Compound; Symmetry; Functional; Result
Sc3InO; Pm-3m; DFT-LDA; "volume of the unit cell (Z = 1) 81.75 Å³; volume per atom 16.35 Å³"
Ti₆BC₃; Amm2; DFT-LDA; "volume of the unit cell 205.9 Å³; number of atoms in the cell 20; volume per atom 10.29 Å³"
NbMnBa₂O₆; Pnma; r2SCAN+U; volume of the unit cell (Z = 4) 538.4 Å³
ZnMg₂TeO₆; Ibca; r2SCAN meta-GGA; volume of the unit cell (80 atoms) 876.8 Å³
zinc-blende cadmium oxide; -; DFT (PBE); "volume of the unit cell 134.7 Å³; number of atoms in the cell 8; volume per atom 16.84 Å³"
ReMoS₂Te₂; P3m1; PBE+D3(BJ); volume of the unit cell (Z = 1) 120.1 Å³
Zn₅S₃TeSe; P1; Stillinger-Weber (force field); "volume of the unit cell 222.5 Å³; number of atoms in the cell 10; volume per atom 22.25 Å³"
Pb₃Sn₃STe₅; Cm; r2SCAN meta-GGA; volume of the unit cell (Z = 2) 791.2 Å³
CuAg₃S₂; I4₁/a; r2SCAN meta-GGA; "volume of the unit cell 924.0 Å³; number of atoms in the cell 48"
cadmium metagermanate ilmenite; -; PET-OMat-S (machine-learned potential); "volume of the unit cell (hexagonal axes, 30 atoms) 356.3 Å³; volume per atom 11.88 Å³"
Ca20Ge9Si3O44; P1; HSE06 hybrid DFT; "volume of the unit cell 1030 Å³; number of atoms in the cell 76"
Na2CdCl4; Cmmm; DFT (PBEsol); "volume of the unit cell (14 atoms) 347.2 Å³; volume per atom 24.80 Å³"
Al₃InP₄; R3m; DFT (PBE); "volume of the unit cell (hexagonal axes) 531.6 Å³; number of atoms in the cell 24; volume per atom 22.15 Å³"
berndtite (tin disulfide); P3̄m1; PBE+D3(BJ); "volume of the unit cell (3 atoms) 67.36 Å³; volume per atom 22.45 Å³"
Nb₅TaSi₄; P4/m; PET-OMat-S (machine-learned potential); "volume of the unit cell 160.5 Å³; number of formula units Z 1; volume per atom 16.05 Å³"
V₅Mg₈O₁₆; P1; r2SCAN+U; "volume of the unit cell 294.1 Å³; number of atoms in the cell 29; volume per atom 10.14 Å³"